Sn₃S₄ (space group R3̄m)
functional: r2SCAN+rVV10
bulk elastic modulus: 42 GPa